## Pd3TeO6 (R-3m)
HSE06+D3 results
net moment per formula unit: 0.00 μB

## CoO(OH)·H2O (P1, No. 1)
r²SCAN+rVV10 results
net moment per formula unit: 0.00 μB

## zircon GdVO4
hybrid DFT (HSE06) results
remark: other calculations of this phase find no net moment
net moment per formula unit: 7.00 μB

## In3AlN4 (Cm, No. 8)
DFT (r2SCAN) results
net moment per formula unit: 0.00 μB

## T′-Nd2CuO4 (I4/mmm)
DFT (r2SCAN) results
remark: 4f moments left out
net moment per formula unit: 0.00 μB

## MgFeP4O12 (C2/c, No. 15)
r²SCAN+U results
net moment per formula unit: 0.00 μB

## PtCuAl2 (Fm-3m)
DFT (r2SCAN) results
net moment per formula unit: 0.00 μB

## Mo2S5 (Cm)
r²SCAN+rVV10 results
net moment per formula unit: 0.00 μB

## LiPtAl2 (Fm-3m, No. 225)
DFT (r2SCAN) results
net moment per formula unit: 0.00 μB

## NaPdIn (P4/nmm, No. 129)
DFT (r2SCAN) results
net moment per formula unit: 0.00 μB

## SrAlSn (P3m1, No. 156)
DFT (LDA) results
net moment per formula unit: 0.00 μB

## SnCu3O4 (Fmm2, No. 42)
hybrid DFT (HSE06) results
remark: another spin order may be lower
net moment per formula unit: 1.04 μB

## RbNaFeO(PO4) (P21/m)
DFT (r2SCAN) results
net moment per formula unit: 0.00 μB

## Ti5CuBi3 (P63/mcm, No. 193)
r²SCAN+rVV10 results
net moment per formula unit: 0.00 μB

## CaVO3 (Cmcm, No. 63)
PBEsol+U results
remark: another spin order may be lower
net moment per formula unit: 1.0 μB

## MgCd2MnTe4 (I-42m, No. 121)
r²SCAN+rVV10 results
net moment per formula unit: 0.00 μB

## NaAgNi2O3 (P212121, No. 19)
DFT (r2SCAN) results
net moment per formula unit: 0.00 μB

## Li2MnGe (F-43m, No. 216)
DFT (r2SCAN) results
net moment per formula unit: 0.00 μB

## InAlP2 (P1, No. 1)
r²SCANh results
net moment per formula unit: 0.00 μB

## Y4MgS7 (Cm, No. 8)
DFT (r2SCAN) results
net moment per formula unit: 0.00 μB

## K3LiCaCl6 (R-3c, No. 167)
r²SCAN+rVV10 results
net moment per formula unit: 0.00 μB

## Zr2Ni2InBi (I-42d, No. 122)
r²SCAN+rVV10 results
net moment per formula unit: 0.00 μB

## ScMoI2Br4 (Pmma, No. 51)
r²SCAN+rVV10 results
net moment per formula unit: 0.00 μB

## PuF3 (P63/mmc, No. 194)
LDA+U results
net moment per formula unit: 5.0 μB